{"formula": "BaLaCu2O5", "sg": "P4/mmm", "xc": "r²SCAN", "shear modulus [GPa]": 66.1, "Young's modulus [GPa]": 171, "Poisson ratio": 0.29, "density [g/cm³]": 6.77, "hydrostatic bulk modulus [GPa]": 134, "universal anisotropy index": 0.60}
{"formula": "Pd4S", "sg": "P-421c", "xc": "r²SCAN", "shear modulus [GPa]": 39, "Young's modulus [GPa]": 108}
{"formula": "Y2CoRhO6", "sg": "P21/c", "xc": "r²SCAN+U", "shear modulus [GPa]": 93.3, "Young's modulus [GPa]": 245, "Poisson ratio": 0.31, "density [g/cm³]": 6.67, "hydrostatic bulk modulus [GPa]": 214, "universal anisotropy index": 0.59}
{"formula": "AgCdGaTe3", "sg": "Cm", "xc": "r²SCAN+rVV10", "shear modulus [GPa]": 15, "Young's modulus [GPa]": 41}
{"formula": "Sr2Co(SeO3)3", "sg": "P-1", "xc": "r²SCAN+U", "shear modulus [GPa]": 23.8, "Young's modulus [GPa]": 61.2, "Poisson ratio": 0.28, "density [g/cm³]": 4.49, "hydrostatic bulk modulus [GPa]": 46.5, "universal anisotropy index": 0.50}
{"formula": "TiSb3(PO4)6", "sg": "R3", "xc": "r²SCAN+U", "shear modulus [GPa]": 42.2, "Young's modulus [GPa]": 101, "Poisson ratio": 0.19, "density [g/cm³]": 3.56, "hydrostatic bulk modulus [GPa]": 54.7, "universal anisotropy index": 0.62}
{"formula": "LiCaSnN", "sg": "I4mm", "xc": "r²SCAN+rVV10", "shear modulus [GPa]": 45, "Young's modulus [GPa]": 110}
{"formula": "Ca6PtAu", "sg": "Amm2", "xc": "r²SCAN", "shear modulus [GPa]": 13.0, "Young's modulus [GPa]": 33.7, "Poisson ratio": 0.30, "density [g/cm³]": 4.12, "hydrostatic bulk modulus [GPa]": 27.1, "universal anisotropy index": 0.58}
{"formula": "CsKSnSeS2", "sg": "C2/m", "xc": "r²SCAN+rVV10", "shear modulus [GPa]": 6.0, "Young's modulus [GPa]": 16.1, "Poisson ratio": 0.34, "density [g/cm³]": 3.59, "hydrostatic bulk modulus [GPa]": 17.0, "universal anisotropy index": 14}
{"formula": "Sr2SiO4", "sg": "P21/m", "xc": "r²SCAN", "shear modulus [GPa]": 28.1, "Young's modulus [GPa]": 74.1, "Poisson ratio": 0.32, "density [g/cm³]": 4.28, "hydrostatic bulk modulus [GPa]": 63.7, "universal anisotropy index": 1.4, "experiment": "Sr2SiO4 (orthorhombic, Pnma): density = 4.506 g/cm³"}
{"formula": "Bi3AlMo2O12", "sg": "C2/c", "xc": "r²SCAN", "shear modulus [GPa]": 41.6, "Young's modulus [GPa]": 107, "Poisson ratio": 0.29, "density [g/cm³]": 7.06, "hydrostatic bulk modulus [GPa]": 83.8, "universal anisotropy index": 0.51}
{"formula": "SrLaNi2As2", "sg": "P-3m1", "xc": "r²SCAN", "shear modulus [GPa]": 43.0, "Young's modulus [GPa]": 111, "Poisson ratio": 0.29, "density [g/cm³]": 6.49, "hydrostatic bulk modulus [GPa]": 84.6, "universal anisotropy index": 0.18}
{"formula": "Sr2Cu(PO4)2", "sg": "C2/m", "xc": "r²SCAN", "shear modulus [GPa]": 31.2, "Young's modulus [GPa]": 82.1, "Poisson ratio": 0.31, "density [g/cm³]": 3.85, "hydrostatic bulk modulus [GPa]": 71.6, "universal anisotropy index": 1.7}
{"formula": "IrPt5", "sg": "Cmmm", "xc": "r²SCAN", "shear modulus [GPa]": 79.2, "Young's modulus [GPa]": 218, "Poisson ratio": 0.37, "density [g/cm³]": 21.4, "hydrostatic bulk modulus [GPa]": 287, "universal anisotropy index": 0.15}
{"formula": "Y3Si5", "sg": "Fdd2", "xc": "r²SCAN", "shear modulus [GPa]": 60.9, "Young's modulus [GPa]": 148, "Poisson ratio": 0.22, "density [g/cm³]": 4.19, "hydrostatic bulk modulus [GPa]": 87.4, "universal anisotropy index": 0.22}
{"formula": "Ba12Al14O33", "sg": "P1", "xc": "r²SCAN", "shear modulus [GPa]": 41, "Young's modulus [GPa]": 105}
{"formula": "TiZn2Al5", "sg": "C2/m", "xc": "r²SCAN", "shear modulus [GPa]": 45.0, "Young's modulus [GPa]": 114, "Poisson ratio": 0.27, "density [g/cm³]": 4.11, "hydrostatic bulk modulus [GPa]": 75.1, "universal anisotropy index": 3.0}
{"formula": "ordered Ba0.8Sr0.2F2", "sg": "I4/m", "xc": "r²SCAN", "shear modulus [GPa]": 26.8, "Young's modulus [GPa]": 70.5, "Poisson ratio": 0.31, "density [g/cm³]": 4.81, "hydrostatic bulk modulus [GPa]": 63.2, "universal anisotropy index": 0.00}
{"formula": "La2NiSb", "sg": "Pnma", "xc": "r²SCAN+rVV10", "shear modulus [GPa]": 30.7, "Young's modulus [GPa]": 78.3, "Poisson ratio": 0.28, "density [g/cm³]": 6.90, "hydrostatic bulk modulus [GPa]": 57.6, "universal anisotropy index": 0.19}
{"formula": "Tm2Au2In", "sg": "P4/mbm", "xc": "r²SCAN", "shear modulus [GPa]": 39.7, "Young's modulus [GPa]": 105, "Poisson ratio": 0.32, "density [g/cm³]": 12.6, "hydrostatic bulk modulus [GPa]": 95.7, "universal anisotropy index": 0.42}
{"formula": "Ni6SbTe2", "sg": "I4mm", "xc": "r²SCAN", "shear modulus [GPa]": 46.9, "Young's modulus [GPa]": 125, "Poisson ratio": 0.33, "density [g/cm³]": 8.88, "hydrostatic bulk modulus [GPa]": 119, "universal anisotropy index": 0.37}
{"formula": "Sc2RhGe", "sg": "P21/m", "xc": "r²SCAN", "shear modulus [GPa]": 41.9, "Young's modulus [GPa]": 111, "Poisson ratio": 0.32, "density [g/cm³]": 6.05, "hydrostatic bulk modulus [GPa]": 93.5, "universal anisotropy index": 2.5}
{"formula": "K4SiO4", "sg": "P21/c", "xc": "r²SCAN", "shear modulus [GPa]": 12.8, "Young's modulus [GPa]": 34.5, "Poisson ratio": 0.35, "density [g/cm³]": 2.62, "hydrostatic bulk modulus [GPa]": 38.5, "universal anisotropy index": 2.2}
{"formula": "InAsO4", "sg": "I41/amd", "xc": "r²SCAN", "shear modulus [GPa]": 60.8, "Young's modulus [GPa]": 161, "Poisson ratio": 0.32, "density [g/cm³]": 5.82, "hydrostatic bulk modulus [GPa]": 144, "universal anisotropy index": 1.3}